We ran r²SCAN on Mn₄SiAsP₂ [Pmm2] and found that its elastic constant C44 is 94.8 GPa, its elastic constant C55 is 52.4 GPa and its elastic constant C66 is 99.4 GPa.
We ran r²SCAN+rVV10 on C₂₂H₁₈CdN₈O₈ [P-1] and found that its elastic constant C24 is 1.3 GPa, its elastic constant C25 is -0.2 GPa, its elastic constant C26 is 0.9 GPa, its elastic constant C34 is 0.1 GPa, its elastic constant C35 is 19.9 GPa and its elastic constant C36 is -1.8 GPa.
We ran r²SCAN+U on Sr₁₁LaFe₆Mo₆O₃₆ [P1] and found that its elastic constant C44 is 53.3 GPa, its elastic constant C55 is 75.3 GPa, its elastic constant C66 is 70.6 GPa, its elastic constant C14 is -9.5 GPa, its elastic constant C15 is 20.5 GPa and its elastic constant C16 is 4.8 GPa.
When Tb₂S₃ [Pnma] is calculated with r²SCAN, the elastic constant C44 is 54.5 GPa, the elastic constant C55 is 46.7 GPa and the elastic constant C66 is 43.6 GPa.
We ran r²SCAN+rVV10 on Ca9Sb3N2 [P-3m1] and found that its elastic constant C11 is 107 GPa, its elastic constant C12 is 25.1 GPa, its elastic constant C13 is 19.9 GPa, its elastic constant C33 is 111 GPa, its elastic constant C44 is 34.7 GPa and its elastic constant C14 is -7.5 GPa.
We ran r²SCAN on Ti2Pd2InGa [P-6m2] and found that its elastic constant C11 is 252 GPa, its elastic constant C12 is 130 GPa, its elastic constant C13 is 80.8 GPa, its elastic constant C33 is 185 GPa and its elastic constant C44 is 33.1 GPa.
When CaY₂S₄ [Cmcm] is calculated with r²SCAN, the elastic constant C11 is 143 GPa, the elastic constant C12 is 40.3 GPa, the elastic constant C13 is 34.0 GPa, the elastic constant C22 is 115 GPa, the elastic constant C23 is 52.6 GPa and the elastic constant C33 is 108 GPa.
We ran r²SCAN+rVV10 on Sn3SeS3 [Cmcm] and found that its elastic constant C44 is 18.2 GPa, its elastic constant C55 is 14.9 GPa and its elastic constant C66 is 8.7 GPa.
When Cs₄In₂S₅ [P-1] is calculated with r²SCAN+rVV10, the elastic constant C11 is 28.4 GPa, the elastic constant C12 is 15.4 GPa, the elastic constant C13 is 15.2 GPa, the elastic constant C22 is 35.2 GPa, the elastic constant C23 is 13.1 GPa and the elastic constant C33 is 40.9 GPa.
We ran r²SCAN on ZrTi₂AuC [P4/mmm] and found that its elastic constant C11 is 360 GPa, its elastic constant C12 is 88.8 GPa, its elastic constant C13 is 72.3 GPa, its elastic constant C33 is 367 GPa, its elastic constant C44 is 89.5 GPa and its elastic constant C66 is 104 GPa.
We ran r²SCAN on Pt₂ZnAl₃ [Pmc2₁] and found that its elastic constant C11 is 281 GPa, its elastic constant C12 is 125 GPa, its elastic constant C13 is 146 GPa, its elastic constant C22 is 254 GPa, its elastic constant C23 is 92.8 GPa and its elastic constant C33 is 139 GPa.
We ran r²SCAN on Zr₂ZnAs [P2₁/m] and found that its elastic constant C11 is 250 GPa, its elastic constant C12 is 75.8 GPa, its elastic constant C13 is 74.0 GPa, its elastic constant C22 is 224 GPa, its elastic constant C23 is 98.9 GPa and its elastic constant C33 is 198 GPa.
When Rh₂PtSb [P4/mmm] is calculated with r²SCAN, the elastic constant C11 is 333 GPa, the elastic constant C12 is 160 GPa, the elastic constant C13 is 174 GPa, the elastic constant C33 is 330 GPa, the elastic constant C44 is 103 GPa and the elastic constant C66 is 83.8 GPa.
When AsPO₄ [Pnma] is calculated with r²SCAN+rVV10, the elastic constant C44 is 30.9 GPa, the elastic constant C55 is 29.1 GPa and the elastic constant C66 is 17.7 GPa.
When CaMg₄Zn [Pmma] is calculated with r²SCAN, the elastic constant C44 is 34.1 GPa, the elastic constant C55 is 21.8 GPa and the elastic constant C66 is 45.3 GPa.
When CuInHfS₃ [Cmcm] is calculated with r²SCAN, the elastic constant C44 is 9.9 GPa, the elastic constant C55 is 35.0 GPa and the elastic constant C66 is 17.4 GPa.